Task: estimate the r²SCAN+D4 result for HgI2 (Cmce).
Answer: unit cell volume (12 atoms) 508.9 Å³ and volume per atom 42.41 Å³

Q: What does r2SCAN give for the silver lutetium telluride AgLuTe2 (P-42_1m)?
A: The unit cell volume (8 atoms) is 229.5 Å³.